DFT results

Calculations on orthorhombic FeN<sub>2</sub> in Pnnm, No. 58 with PBEsol+DMFT yield a linear specific heat coefficient γ of 15.534 mJ/(mol K²). Calculations on W2Fe3As in P63/mmc with PBEsol+DMFT yield a linear specific heat coefficient γ of 43.014 mJ/(mol K²). With PBEsol+DMFT, we obtain for rhombohedral NbNi<sub>3</sub>Si<sub>4</sub> in R3, No. 146 a linear specific heat coefficient γ of 9.632 mJ/(mol K²). With PBEsol+DMFT, we obtain for tetragonal MoIrRh<sub>3</sub>Ni<sub>3</sub> in P-4m2, No. 115 a linear specific heat coefficient γ of 44.768 mJ/(mol K²). With PBEsol+DMFT, we obtain for hexagonal MgNi<sub>6</sub>P<sub>4</sub> in P-6m2, No. 187 a linear specific heat coefficient γ of 13.86 mJ/(mol K²). With PBEsol+DMFT, we obtain for VCrN in P31m (1 + 1 superlattice) a linear specific heat coefficient γ of 9.228 mJ/(mol K²). Calculations on Ti5Cr3C2N2 in C2 with PBEsol+DMFT yield a linear specific heat coefficient γ of 52.13 mJ/(mol K²). Calculations on tetragonal Fe<sub>6</sub>ScAlN in P4mm, No. 99 (1 + 1 superlattice) with PBEsol+DMFT yield a linear specific heat coefficient γ of 164.43 mJ/(mol K²). Calculations on orthorhombic Ni<sub>5</sub>Cu<sub>2</sub>Au<sub>2</sub> in Immm, No. 71 (+2% biaxial strain in the (001) plane) with PBEsol+DMFT yield a linear specific heat coefficient γ of 80.541 mJ/(mol K²). With PBEsol+DMFT, we obtain for tetragonal Ca<sub>2</sub>VO<sub>4</sub> in I4/mmm, No. 139 (on the lattice of Sr2VO4) a linear specific heat coefficient γ of 34.664 mJ/(mol K²). With PBEsol+DMFT, we obtain for Ta<sub>7</sub>Co<sub>6</sub> μ phase a linear specific heat coefficient γ of 38.79 mJ/(mol K²). With PBEsol+DMFT, we obtain for Mo3S2Te4 in P3m1 a linear specific heat coefficient γ of 7.686 mJ/(mol K²). Calculations on the tetragonal Ti<sub>2</sub>CrRh(110) surface in P4/mmm, No. 123 (4.2 Å film) with PBEsol+DMFT yield a linear specific heat coefficient γ of 17.760 mJ/(mol K²). Calculations on CoAl6 in P-1 with PBEsol+DMFT yield a linear specific heat coefficient γ of 7.448 mJ/(mol K²). With PBEsol+DMFT, we obtain for La2Pd2Au3 in C2/m a linear specific heat coefficient γ of 6.657 mJ/(mol K²). Calculations on tetragonal Co<sub>7</sub>Ga in I4/mmm, No. 139 with PBEsol+DMFT yield a linear specific heat coefficient γ of 77.424 mJ/(mol K²). With PBEsol+DMFT, we obtain for TiTa2SiC4 in P3m1 a linear specific heat coefficient γ of 3.968 mJ/(mol K²). With PBEsol+DMFT, we obtain for hexagonal W<sub>2</sub>Fe<sub>3</sub>Sb in P6<sub>3</sub>/mmc, No. 194 a linear specific heat coefficient γ of 69.54 mJ/(mol K²). With PBEsol+DMFT, we obtain for Sc2Co3Ga in R-3m a linear specific heat coefficient γ of 19.506 mJ/(mol K²). With PBEsol+DMFT, we obtain for tetragonal CaMn<sub>2</sub>P<sub>2</sub> in I4/mmm, No. 139 (+0.5% biaxial strain in the (001) plane) a linear specific heat coefficient γ of 44.735 mJ/(mol K²). With PBEsol+DMFT, we obtain for YRh2P2 in P4/nmm (+2% uniaxial strain along [001]) a linear specific heat coefficient γ of 5.900 mJ/(mol K²). With PBEsol+DMFT, we obtain for CrMnIrNi in Pmmm (remark: not the ground state) a linear specific heat coefficient γ of 21.456 mJ/(mol K²). Calculations on Fe3WB4 in Pc with PBEsol+DMFT yield a linear specific heat coefficient γ of 79.128 mJ/(mol K²). With PBEsol+DMFT, we obtain for trigonal Ta<sub>5</sub>VC<sub>6</sub> in P-3m1, No. 164 a linear specific heat coefficient γ of 9.22 mJ/(mol K²).